According to r2SCAN meta-GGA, Mn3Zr3S8 (R-3m) has an incompressibility of 78 GPa.
According to HSE06 hybrid DFT, a boron atom occupying a silicon site in amorphous Si$_3$N$_4$ (site-averaged) (remark: this method missed its lab check in oxides; a learned potential made the glass; only 3 of 6 sites gave a value) has an unrelaxed charge transition level from E$_{VBM}$, 0 → -1 in the 0 geometry of 1.92 eV and a vertical charge transition level below the CBM, charge 0 to -1 of 2.34 eV.